Calculations on a N_O center in Ag₂InAlO₄ (P3̄m1) (site 2d at 1/3 2/3 0.09) with r²SCAN with HSE06 band edges (remark: further charges may be stable) yield a (0/-) thermodynamic transition level above the valence band edge of 0.81 eV and a (0/-) thermodynamic transition level below the conduction band edge of 1.24 eV. Calculations on the (102̄) surface plane of K₆Co₂O₇ (P2₁/c) (O termination above K) with r²SCAN+U yield a magnetization integrated within the sphere around each topmost O atom of 0.46 μ_B and a magnetization integrated within the sphere around each topmost Co atom of 2.89 μ_B. With HSE06 hybrid DFT, we obtain for H on O's site in amorphous GeO2 (remark: this method missed its lab check; a learned potential made the glass; often inside a band) a standard deviation of the site distribution of vertical levels for the 0 to -1 transition, referenced to the valence band top of 0.11 eV. With rVV10, we obtain for NbPtS₃Se (P3m1) an elastic modulus C33 of 42.84 GPa, an elastic modulus C44 of 17.20 GPa and a Poisson's ratio (Voigt–Reuss–Hill average) of 0.248.